Q: What does r2SCAN+rVV10 give for PdC8O2N2H10I2 (P-1)?
A: The density-of-states mass of conduction electrons is 6.1 mₑ, the NC (300 K) is 3.8e+20 per cm³, the energy separation between the two lowest conduction bands is 1.00 eV, the mh* is 2.6 mₑ, the density of states effective mass of holes is 3.1 mₑ and the 300 K effective density of valence-band states NV is 1.4e+20 per cm³.

Q: What does DFT (r2SCAN) give for Na3CrPu2Se6 (C2/m)?
A: The density-of-states mass of conduction electrons is 2.5 mₑ, the NC (300 K) is 1e+20 per cm³, the CB1–CB2 separation within the CBM spin channel is 0.02 eV, the energy offset to the CBM of the other spin channel is 1.22 eV, the mh* is 0.71 mₑ and the density of states effective mass of holes is 0.64 mₑ.

Q: What does DFT (r2SCAN) give for LaRhF6 (R-3)?
A: The density-of-states mass of conduction electrons is 8.7 mₑ, the NC (300 K) is 6.4e+20 per cm³, the energy separation between the two lowest conduction bands is 0.00 eV, the mh* is 22 mₑ, the density of states effective mass of holes is 36 mₑ and the 300 K effective density of valence-band states NV is 5.5e+21 per cm³.

Task: estimate the DFT (r2SCAN) result for Zn2GeSiP4 (I-4).
Answer: density-of-states mass of conduction electrons 0.60 mₑ, NC (300 K) 1.2e+19 per cm³, energy separation between the two lowest conduction bands 0.32 eV, mh* 0.45 mₑ, density of states effective mass of holes 0.70 mₑ and 300 K effective density of valence-band states NV 1.5e+19 per cm³

Task: estimate the r2SCAN+rVV10 result for C10H12MnN6O2Se2 (P2_1/c).
Answer: density-of-states mass of conduction electrons 8.1 mₑ, NC (300 K) 5.8e+20 per cm³, CB1–CB2 separation within the CBM spin channel 0.00 eV, density of states effective mass of holes 17 mₑ, 300 K effective density of valence-band states NV 1.8e+21 per cm³ and separation of the two highest valence bands in the VBM spin channel 0.15 eV

Task: estimate the r2SCAN+U result for Sr2CoTaO6 (Fm-3m).
Answer: density-of-states mass of conduction electrons 5.3 mₑ, NC (300 K) 3.1e+20 per cm³, energy separation between the two lowest conduction bands 0.00 eV, mh* 4.1 mₑ, density of states effective mass of holes 17 mₑ and 300 K effective density of valence-band states NV 1.8e+21 per cm³

Task: estimate the DFT (r2SCAN) result for Ca2AgBiS4 (Fmm2).
Answer: density-of-states mass of conduction electrons 0.45 mₑ, NC (300 K) 7.5e+18 per cm³, energy separation between the two lowest conduction bands 0.09 eV, mh* 0.66 mₑ, density of states effective mass of holes 1.8 mₑ and 300 K effective density of valence-band states NV 5.9e+19 per cm³

Q: What does r2SCAN+U give for Rb2KVF6 (P-1)?
A: The density-of-states mass of conduction electrons is 16 mₑ, the NC (300 K) is 1.6e+21 per cm³, the CB1–CB2 separation within the CBM spin channel is 2.17 eV, the energy offset to the CBM of the other spin channel is 1.24 eV, the density of states effective mass of holes is 20 mₑ and the 300 K effective density of valence-band states NV is 2.3e+21 per cm³.

Task: estimate the DFT (r2SCAN) result for CsBrF2 (Pnma).
Answer: density-of-states mass of conduction electrons 5.1 mₑ, NC (300 K) 2.9e+20 per cm³, energy separation between the two lowest conduction bands 0.00 eV, mh* 18 mₑ, density of states effective mass of holes 13 mₑ and 300 K effective density of valence-band states NV 1.2e+21 per cm³

Task: estimate the r2SCAN+rVV10 result for Rb2MgNp2Se6 (C2/m).
Answer: density-of-states mass of conduction electrons 25 mₑ, NC (300 K) 3.1e+21 per cm³, CB1–CB2 separation within the CBM spin channel 0.00 eV, mh* 4.0 mₑ, density of states effective mass of holes 7.4 mₑ and 300 K effective density of valence-band states NV 5.1e+20 per cm³

Task: estimate the r2SCAN+rVV10 result for Fr2ZnS2 (Ibam).
Answer: density-of-states mass of conduction electrons 0.24 mₑ, NC (300 K) 2.9e+18 per cm³, energy separation between the two lowest conduction bands 1.43 eV, mh* 3.0 mₑ, density of states effective mass of holes 6.6 mₑ and 300 K effective density of valence-band states NV 4.2e+20 per cm³

Q: What does r2SCAN+rVV10 give for Rb2AmCl6 (I4/m)?
A: The density-of-states mass of conduction electrons is 11 mₑ, the NC (300 K) is 8.6e+20 per cm³, the CB1–CB2 separation within the CBM spin channel is 0.00 eV, the mh* is 3.2 mₑ, the density of states effective mass of holes is 2.8 mₑ and the 300 K effective density of valence-band states NV is 1.1e+20 per cm³.

Q: What does r2SCAN+rVV10 give for C9H4OF4 (P1)?
A: The density-of-states mass of conduction electrons is 4.2 mₑ, the NC (300 K) is 2.1e+20 per cm³, the energy separation between the two lowest conduction bands is 0.66 eV, the mh* is 4.3 mₑ, the density of states effective mass of holes is 7.2 mₑ and the 300 K effective density of valence-band states NV is 4.9e+20 per cm³.

Task: estimate the DFT (r2SCAN) result for Ac3NpP2N8 (P-3m1).
Answer: density-of-states mass of conduction electrons 7.5 mₑ, NC (300 K) 5.2e+20 per cm³, CB1–CB2 separation within the CBM spin channel 0.11 eV, mh* 0.81 mₑ, density of states effective mass of holes 1.3 mₑ and 300 K effective density of valence-band states NV 3.8e+19 per cm³

Task: estimate the r2SCAN+U result for CoVO3 (P-1).
Answer: density-of-states mass of conduction electrons 14 mₑ, NC (300 K) 1.4e+21 per cm³, CB1–CB2 separation within the CBM spin channel 0.04 eV, mh* 17 mₑ, density of states effective mass of holes 20 mₑ and 300 K effective density of valence-band states NV 2.2e+21 per cm³

Task: estimate the r2SCAN+rVV10 result for ZrMo2O8 (C2/m).
Answer: density-of-states mass of conduction electrons 1.3 mₑ, NC (300 K) 3.7e+19 per cm³, energy separation between the two lowest conduction bands 0.21 eV, mh* 3.0 mₑ, density of states effective mass of holes 4.4 mₑ and 300 K effective density of valence-band states NV 2.3e+20 per cm³

Q: What does r2SCAN+rVV10 give for KAgMgBr4 (P2_1/m)?
A: The density-of-states mass of conduction electrons is 0.36 mₑ, the NC (300 K) is 5.3e+18 per cm³, the energy separation between the two lowest conduction bands is 1.16 eV, the mh* is 5.3 mₑ, the density of states effective mass of holes is 8.7 mₑ and the 300 K effective density of valence-band states NV is 6.4e+20 per cm³.

Task: estimate the r2SCAN+rVV10 result for K3Y2PuSe6 (C2/m).
Answer: density-of-states mass of conduction electrons 13 mₑ, NC (300 K) 1.2e+21 per cm³, CB1–CB2 separation within the CBM spin channel 0.00 eV, energy offset to the CBM of the other spin channel 0.61 eV, density of states effective mass of holes 18 mₑ and 300 K effective density of valence-band states NV 1.8e+21 per cm³

Task: estimate the r2SCAN+rVV10 result for C24H26N4S2 (P-1).
Answer: density-of-states mass of conduction electrons 5.6 mₑ, NC (300 K) 3.3e+20 per cm³, energy separation between the two lowest conduction bands 1.04 eV, mh* 13 mₑ, density of states effective mass of holes 11 mₑ and 300 K effective density of valence-band states NV 9.1e+20 per cm³

Q: What does DFT (r2SCAN) give for orthorhombic lanthanum indate (Pnma)?
A: The density-of-states mass of conduction electrons is 0.48 mₑ, the NC (300 K) is 8.3e+18 per cm³, the energy separation between the two lowest conduction bands is 1.67 eV, the mh* is 1.4 mₑ, the density of states effective mass of holes is 1.8 mₑ and the 300 K effective density of valence-band states NV is 5.8e+19 per cm³.

Q: What does DFT (r2SCAN) give for CsLi4NbO5 (P-1)?
A: The density-of-states mass of conduction electrons is 4.0 mₑ, the NC (300 K) is 2e+20 per cm³, the energy separation between the two lowest conduction bands is 0.28 eV, the mh* is 3.8 mₑ, the density of states effective mass of holes is 7.5 mₑ and the 300 K effective density of valence-band states NV is 5.2e+20 per cm³.

Q: What does r2SCAN+U give for paraelectric hexagonal YMnO3 (P63/mmc)?
A: The density-of-states mass of conduction electrons is 1.8 mₑ, the NC (300 K) is 5.9e+19 per cm³, the CB1–CB2 separation within the CBM spin channel is 0.00 eV, the mh* is 1.1 mₑ, the density of states effective mass of holes is 2.1 mₑ and the 300 K effective density of valence-band states NV is 7.4e+19 per cm³.

Q: What does r2SCAN+U+rVV10 give for Ca2MnSnCl8 (P2/m)?
A: The density-of-states mass of conduction electrons is 2.6 mₑ, the NC (300 K) is 1.1e+20 per cm³, the CB1–CB2 separation within the CBM spin channel is 0.25 eV, the mh* is 1.2 mₑ, the density of states effective mass of holes is 1.7 mₑ and the 300 K effective density of valence-band states NV is 5.6e+19 per cm³.

Task: estimate the DFT (r2SCAN) result for TiSn9O20 (C2/m).
Answer: density-of-states mass of conduction electrons 0.27 mₑ, NC (300 K) 3.5e+18 per cm³, energy separation between the two lowest conduction bands 0.61 eV, mh* 1.6 mₑ, density of states effective mass of holes 1.6 mₑ and 300 K effective density of valence-band states NV 4.9e+19 per cm³

Q: What does DFT (r2SCAN) give for BaCaFeN2 (C2/m)?
A: The density-of-states mass of conduction electrons is 5.2 mₑ, the NC (300 K) is 3e+20 per cm³, the CB1–CB2 separation within the CBM spin channel is 0.00 eV, the mh* is 7.0 mₑ, the density of states effective mass of holes is 9.4 mₑ and the 300 K effective density of valence-band states NV is 7.2e+20 per cm³.

Q: What does r2SCAN+rVV10 give for Cs2NaPCl6 (Fm-3m)?
A: The density-of-states mass of conduction electrons is 1.4 mₑ, the NC (300 K) is 4.3e+19 per cm³, the energy separation between the two lowest conduction bands is 0.92 eV, the mh* is 2.5 mₑ, the density of states effective mass of holes is 8.5 mₑ and the 300 K effective density of valence-band states NV is 6.2e+20 per cm³.

Q: What does r2SCAN+rVV10 give for C15H15BF4N2 (P21)?
A: The density-of-states mass of conduction electrons is 7.2 mₑ, the NC (300 K) is 4.9e+20 per cm³, the energy separation between the two lowest conduction bands is 0.00 eV, the mh* is 5.5 mₑ, the density of states effective mass of holes is 5.1 mₑ and the 300 K effective density of valence-band states NV is 2.9e+20 per cm³.

Task: estimate the DFT (r2SCAN) result for BaCu2(AsO4)2 (P-1).
Answer: density-of-states mass of conduction electrons 20 mₑ, NC (300 K) 2.2e+21 per cm³, CB1–CB2 separation within the CBM spin channel 0.00 eV, mh* 39 mₑ, density of states effective mass of holes 21 mₑ and 300 K effective density of valence-band states NV 2.4e+21 per cm³

Task: estimate the r2SCAN+rVV10 result for Hg3AsSe4Br (P6_3mc).
Answer: density-of-states mass of conduction electrons 0.37 mₑ, NC (300 K) 5.6e+18 per cm³, energy separation between the two lowest conduction bands 0.21 eV, mh* 1.7 mₑ, density of states effective mass of holes 6.1 mₑ and 300 K effective density of valence-band states NV 3.7e+20 per cm³

Q: What does DFT (r2SCAN) give for SrPt4P6 (C2/c)?
A: The density-of-states mass of conduction electrons is 0.55 mₑ, the NC (300 K) is 1e+19 per cm³, the energy separation between the two lowest conduction bands is 0.95 eV, the mh* is 0.50 mₑ, the density of states effective mass of holes is 1.8 mₑ and the 300 K effective density of valence-band states NV is 5.9e+19 per cm³.

Q: What does DFT (r2SCAN) give for Sr2SmPaO6 (P2_1/c)?
A: The density-of-states mass of conduction electrons is 14 mₑ, the NC (300 K) is 1.4e+21 per cm³, the energy separation between the two lowest conduction bands is 0.00 eV, the mh* is 1.9 mₑ, the density of states effective mass of holes is 3.3 mₑ and the 300 K effective density of valence-band states NV is 1.5e+20 per cm³.

Q: What does DFT (r2SCAN) give for SrZn2F6 (C2/m)?
A: The density-of-states mass of conduction electrons is 0.56 mₑ, the NC (300 K) is 1e+19 per cm³, the energy separation between the two lowest conduction bands is 3.36 eV, the mh* is 7.3 mₑ, the density of states effective mass of holes is 14 mₑ and the 300 K effective density of valence-band states NV is 1.3e+21 per cm³.